Computed values

formula  space group  system  functional  remark  result
(112)-oriented Cu2Sc surface  I4/mmm, no. 139  -  DFT-r2SCAN  -  surface energy 1.54 J/m2
Ga3Zn4Ca2Ge  P-4m2, no. 115  -  DFT-r2SCAN  -  mean Bader basin volume V_Bader of Ca 14.5 Å3; mean Bader basin volume V_Bader of Zn 18.3 Å3; mean Bader basin volume V_Bader of Ga 21.4 Å3; mean Bader basin volume V_Bader of Ge 22.9 Å3
In2Rh  Cmc2_1, no. 36  +1.5% uniaxial strain along [001]  MACE-MPA-0 (machine-learned potential)  without LO-TO splitting  highest-frequency Γ mode without LO–TO splitting 192 1/cm
Sn2Cs3I4Cl3  Imm2, no. 44  -  r2SCAN+rVV10  -  ΔE_hull 35 meV atom⁻¹; cohesive energy (E_coh) 3.02 eV per atom; crystallographic density Dx 4.02 g/cm3; energy of formation including the spin-orbit interaction -1.422 eV per atom
Co11Lu3B4  P6/mmm, no. 191  -  r2SCAN + spin-orbit coupling  -  magnetocrystalline anisotropy constant -0.67 MJ/m³; MAE -0.11 meV per magnetic atom; magnetization due to electron spin 0.61 T
Cr2NiBaO8  R-3, no. 148  -  r2SCAN+U shifted to the HSE06 gap  -  n∞ 2.18; electronic part of the relative permittivity (εel) 4.75; index of refraction n for 589 nm light 2.28; long-wavelength birefringence 0.071; birefringence at 589 nm 0.084; Abbe coefficient 16
antimony trisulfide (100) (Pnma) on magnesium silicide (111) (Fm-3m)  -  -  r2SCAN+rVV10 with HSE06 band edges  -  valence-band edge of the film above that of the substrate -1.43 eV; conduction-band edge of the film above that of the substrate -0.181 eV
RuNiZrSc  Pmmm, no. 47  -  DFT-r2SCAN  -  N(EF) 0.65 per eV per atom
LaLiKTe4  P4/nmm, no. 129  -  r2SCAN+rVV10  -  ε2^inter(3 eV) 3.9; ε2^inter(5 eV) 8.4
MgCu3K4F12  Cmmm, no. 65  -  r2SCAN+U  -  ΔE_hull 24 meV atom⁻¹; crystallographic density Dx 3.84 g/cm3
Y3MgN  Pm-3m  -  DFT-r2SCAN  -  reflectance at 450 nm 45 %; reflectance at 550 nm 46 %; reflectance at 633 nm 43 %; reflectance at 650 nm 44 %
a-GeSbTe (atomic ratio Ge:Sb:Te = 7:27:66)  -  -  r2SCAN+rVV10  a learned potential made the glass  vibrational specific heat (harmonic, T = 500 K) 0.203 J/g·K; vibrational specific heat (harmonic, T = 600 K) 0.203 J/g·K
BSiPN4  R3, no. 146  -  WC  -  hole effective mass mh* harmonically averaged over directions 1.078 mₑ
VCrTlCl6  P-31c, no. 163  -  r2SCAN+U+rVV10  -  net magnetic moment μ 0.67 μ_B/atom
TiRhBa2O6  Fm-3m, no. 225  -  DFT-r2SCAN  -  bare intraband plasma frequency ħω_p 1.94 eV; lowest plasmon energy 0.80 eV; transparency bandwidth above the plasmon resonance 0.83 eV; solar absorptance of an opaque sample 76 %; visible transmittance T_vis at a film thickness of 10 nm 72 %; mean interband ε″ (800–2500 nm) 0.25
B2 MnPd  Pm-3m  Zr substituting for Mn, 1 in 16  DFT-PBEsol  -  N(E) within ~0.4 eV of EF 0.674 states/eV per atom; degree of spin polarisation around EF -2.41 %; net spin magnetic moment per cell 4.48 Bohr magnetons; largest local magnetic moment (spin contribution) 3.939 Bohr magnetons
rhombohedral YOF  R-3m  interstitial Y  DFT-HSE06  -  triple donor level (3+/2+) above Ev 4.30 eV; triple donor level (3+/2+) below Ec 2.34 eV; acceptor level (0/−) above Ev 6.06 eV; acceptor level (0/−) below Ec 0.58 eV
CuFe2P4O14  P2_1/c, no. 14  -  r2SCAN+U shifted to the HSE06 gap  -  n∞ 1.70; electronic part of the relative permittivity (εel) 2.89; index of refraction n for 589 nm light 1.73; long-wavelength birefringence 0.026; birefringence at 589 nm 0.032; Abbe coefficient 26
(100)-oriented AuCsClF2 surface  C2/m, no. 12  9.4 Å film  HSEsol  doubtful: it includes the strain energy of another functional's geometry  surface energy 0.18 J/m2
ordered In0.5Al0.5N  Pmc2_1, no. 26  C on the N site, site 2a at 0 0.19 0.59, in equilibrium with the phases into which the crystal would decompose  r2SCAN with HSE06 band edges  -  formation energy with the Fermi level at midgap 3.70 eV
AuYBaTe2Se  Cmcm, no. 63  -  r2SCAN+rVV10  -  net magnetic moment μ 0.00 μ_B/atom
PdNi15Ge4  P4/mmm, no. 123  -  r2SCAN + spin-orbit coupling  -  magnetization due to electron spin 0.22 T
Mg2GeSe4  Pnma, no. 62  -  DFT-r2SCAN  without LO-TO splitting  highest-frequency Γ mode without LO–TO splitting 319 1/cm
PtTa2C  P6_3/mmc, no. 194  -  DFT-r2SCAN  -  ΔHf -0.67 eV per atom
Ga2AgIr2  P4/mbm, no. 127  -  DFT-r2SCAN  -  elastic shear modulus 53.2 GPa; Young's modulus of elasticity 146 GPa; Poisson's ratio ν 0.37; crystallographic density Dx 13.8 g/cm3; bulk modulus 193 GPa; universal anisotropy index A^U 0.79
UNiS3  Pnma, no. 62  -  DFT-HSE06  -  computed electronic band gap 1.16 eV
Ba2SiGeO6  Fm-3m  -  DFT-r2SCAN  doubtful: two programs disagree under PBEsol  min. optical phonon freq. at Γ (imag. as negative) -185.6 1/cm
K4U3O10  Cmmm  -  DFT-HSE06  -  computed electronic band gap 2.75 eV
La2RuSi3  Fmmm  -  DFT-r2SCAN  -  ε2^inter(0.5 eV) 56; ε2^inter(0.75 eV) 36; ε2^inter(1 eV) 25; ε2^inter(1.25 eV) 20; ε2^inter(1.5 eV) 18; ε2^inter(2 eV) 16
Rh3B  Cmcm, no. 63  -  DFT-r2SCAN  -  T_MFA 278 K; Curie-Weiss temperature θCW 278 K
HfSc4Y  Amm2, no. 38  -  DFT-r2SCAN  -  electron population outside the atomic regions per formula unit 0.37
(011)-oriented weberite-type TaY3O7 surface  C222_1, no. 20  -  DFT-r2SCAN  -  VBM depth below vacuum 6.43 eV